compound, space group, case, functional, remark, result
MgAu₃, No. 63, -, DFT-r2SCAN, -, mean Bader charge (Mg) 1.65 e; mean Bader charge (Au) -0.55 e
Ta2AlC MAX phase, P63/mmc, -1.2% biaxial strain in the (10-10) plane, PET-OMAD-S (machine-learned potential), without LO-TO splitting, top optical phonon 709 cm⁻¹
Cu₅As, No. 65, -, DFT-r2SCAN, -, absorption of a small sphere in water (400 to 700 nm) 20 μm²/μm³; absorption of a small sphere in water (700 to 1350 nm) 4.3 μm²/μm³
a-Ta₀.₇₁Ti₀.₂₉Ox, -, -, r2SCAN+rVV10, a learned potential made the glass, Cahill-Pohl minimum thermal conductivity at 300 K 0.82 W/(m K); Cahill-Pohl minimum thermal conductivity at high temperature 0.89 W/(m K); longitudinal speed of sound 4.35 km/s; transverse speed of sound 2.33 km/s